DFT results

crystal	symmetry	method	result
cubic BiS	Fm3̄m	LDA	cell volume 196.0 Å³; number of formula units Z 4; volume per atom 24.50 Å³
orthorhombic Ti₂F₃Br₃	Amm2	r2SCAN+D3(BJ)	cell volume 368.1 Å³; number of formula units Z 2
Y3AgO6	P2/m	MACE-MPA-0 (machine-learned potential)	cell volume (10 atoms) 139.7 Å³
monoclinic KLaNbMoO₆	C2/m	r²SCAN	cell volume 521.2 Å³; number of formula units Z 4; volume per atom 13.03 Å³
tetragonal Sc₂S	P4/nmm	r²SCAN	cell volume (Z = 2) 123.7 Å³
monoclinic Ti₃SbN	C2/m	r²SCAN	cell volume (20 atoms) 303.4 Å³
monoclinic Pd₅Ag	C2/m	PBEsol	cell volume (Z = 2) 178.4 Å³; volume per atom 14.86 Å³
tetragonal Li₂AuCu₃	P4/mmm	MACE-MPA-0 (machine-learned potential)	cell volume (6 atoms) 82.77 Å³; volume per atom 13.80 Å³
rhombohedral WTeO₆	R3̄	PBE	cell volume (hexagonal axes) 306.8 Å³; number of formula units Z 3
CsK2TlCl4	P2/m	r²SCAN	cell volume 275.0 Å³; number of atoms in the cell 8
monoclinic YO(OH)	-	r2SCAN+rVV10	cell volume (Z = 2) 87.44 Å³
tetragonal CdPb₄Te₅	I4/mmm	PET-OMat-S (machine-learned potential)	cell volume (Z = 2) 684.7 Å³
MgTlAs	P4/nmm	r²SCAN	cell volume 153.5 Å³; number of atoms in the cell 6
Rh2CuAl	Pmm2	PBEsol	cell volume 52.35 Å³; number of formula units Z 1
hexagonal HfTe	P6̄m2	r²SCAN	cell volume 46.88 Å³; number of atoms in the cell 2
orthorhombic BaLa₂In₂S₇	Pbam	vdW-DF2	cell volume 646.3 Å³; number of atoms in the cell 24
trigonal PtSbSe	P3m1	r²SCAN	cell volume (3 atoms) 66.15 Å³
monoclinic NbV₃Pd₈	C2/m	r²SCAN	cell volume 347.8 Å³; number of atoms in the cell 24; volume per atom 14.49 Å³
white P	P-1	r2SCAN+rVV10	cell volume 622.8 Å³; number of atoms in the cell 24; volume per atom 25.95 Å³
orthorhombic Mg₂GeSiN₄	Pmn2₁	r2SCAN+D3(BJ)-ATM	cell volume 176.5 Å³; number of atoms in the cell 16
Zr4C3O2	R-3m	r²SCAN	cell volume (hexagonal axes, Z = 3) 338.9 Å³
tetragonal Cs₂ZrBr₅I	I4mm	HSE06	cell volume 725.2 Å³; number of atoms in the cell 18
ScInZr4N6	C2/m	r²SCAN	cell volume 290.0 Å³; number of atoms in the cell 24
monoclinic Ag₂ZnSiSSe₃	Cm	PBEsol	cell volume (Z = 2) 362.2 Å³
2H-CuAlO2	P63/mmc	rigid-ion Morse (force field)	cell volume (8 atoms) 78.72 Å³; volume per atom 9.840 Å³
tetragonal CaMgTi₂O₆	P4₂mc	r²SCAN	cell volume 422.0 Å³; number of atoms in the cell 40
hexagonal ScNb₃Zr₂	P6̄2m	PET-OMat-S (machine-learned potential)	cell volume 124.5 Å³; number of atoms in the cell 6
tetragonal V₄WC₄	I4/m	r²SCAN	cell volume (Z = 2) 179.6 Å³; volume per atom 9.980 Å³
monoclinic Cu₂GeS₃	Cc	r2SCAN0	cell volume 440.2 Å³; number of formula units Z 4
hexagonal TaWMo₂Se₈	P6̄m2	rev-vdW-DF2	cell volume 250.9 Å³; number of formula units Z 1
hexagonal BaBr₂	-	r2SCAN+D3(BJ)-ATM	cell volume 303.7 Å³; number of atoms in the cell 9
zinc-blende SiGe	F-43m	LDA	cell volume 167.5 Å³; number of formula units Z 4; volume per atom 20.93 Å³